Calculations on a sheet of WSSe (space group Pm) (4 layers) with PBE+D3(BJ) yield a cleaving energy of 0.60 J/m^2.
Calculations on a 2D form of trigonal C2As2Te (space group P-3m1, #164) (2L) with r²SCAN+D3(BJ) yield a cleaving energy of 0.47 J/m^2.
With r²SCAN+D3(BJ), we obtain for a 2D form of monoclinic TiSnSSe3 (space group Pm, #6) (1 monolayer) a cleaving energy of 0.32 J/m^2.
With PBE+D3(BJ), we obtain for a 2D form of monoclinic WMoSSe3 (space group Cm, #8) (1 monolayer) a cleaving energy of 0.56 J/m^2.
With PBE+D3(BJ), we obtain for a 2D form of tetradymite-type Bi2Se2Te (1 monolayer) a cleaving energy of 0.42 J/m^2.
Calculations on a 2D form of monoclinic BiSbSeTe2 (space group P2/m, #10) (2L) with PBE+D3(BJ) yield a cleaving energy of 0.43 J/m^2.
With rev-vdW-DF2, we obtain for a 2D form of alpha-germanium selenide (3L) a cleaving energy of 0.51 J/m^2.
Calculations on a sheet of TlGaSeTe (space group R3m) (1 layer) with r²SCAN+D3(BJ) yield a cleaving energy of 0.31 J/m^2.
Calculations on a 2D form of monoclinic BiSbTe3 (space group P2/m, #10) (2L) with r²SCAN+D3(BJ) yield a cleaving energy of 0.32 J/m^2.
Calculations on a sheet of WSTe (space group Pm) (2 layers) with PBE+D3(BJ) yield a cleaving energy of 0.58 J/m^2.
With PBE+D3(BJ), we obtain for a sheet of HgSbS3 (space group P-1) (1 layer) a cleaving energy of 0.34 J/m^2.
With PBE+D3(BJ), we obtain for a 2D form of orthorhombic LaTe3 (lanthanum tritelluride) (space group Cmcm, #63) (2L) (remark: doubtful) a cleaving energy of 0.57 J/m^2.
Calculations on a 2D form of rhombohedral SnHfO3 (space group R-3, #148) (1 monolayer) with r²SCAN+rVV10 yield a cleaving energy of 0.24 J/m^2.
Calculations on a sheet of WMoS2Se2 (space group Cm) (2 layers) with PBE+D3(BJ) yield a cleaving energy of 0.62 J/m^2.
With r²SCAN+D3(BJ), we obtain for a 2D form of rhombohedral CdCl2 (cadmium chloride) (space group R-3m, #166) (1 monolayer) a cleaving energy of 0.19 J/m^2.
Calculations on a 2D form of rhombohedral Ga2TeSe (space group R3m, #160) (4L) with PET-MAD-S 1.6+D3(BJ) (machine-learned potential) yield a cleaving energy of 0.29 J/m^2.
Calculations on a sheet of W3S5Te (space group Cm) (1 layer) with PBE+D3(BJ) yield a cleaving energy of 0.54 J/m^2.
With PET-OMAD-S+D3(BJ) (machine-learned potential), we obtain for a 2D form of 1T-hafnium diselenide (3L) a cleaving energy of 0.75 J/m^2.
With PET-OMAD-S+D3(BJ) (machine-learned potential), we obtain for a 2D form of rhombohedral BiSbBr6 (space group R3, #146) (2L) a cleaving energy of 0.30 J/m^2.
Calculations on a 2D form of alpha-gallium germanium telluride (2L) with LDA yield a cleaving energy of 0.18 J/m^2.
With SevenNet-0+D3(BJ) (machine-learned potential), we obtain for a 2D form of monoclinic In3GaTeSe3 (space group Cm, #8) (2L) a cleaving energy of 0.29 J/m^2.
Calculations on a 2D form of monoclinic SnPtS2Se2 (space group Pm, #6) (2L) with MACE-MPA-0+D3(BJ) (machine-learned potential) yield a cleaving energy of 0.50 J/m^2.
With PBE+D3(BJ), we obtain for a 2D form of monoclinic WMo2S3Se3 (space group Cm, #8) (2L) a cleaving energy of 0.56 J/m^2.
With SevenNet-0+D3(BJ) (machine-learned potential), we obtain for a 2D form of monoclinic Bi3SbTe6 (space group Pm, #6) (2L) a cleaving energy of 0.43 J/m^2.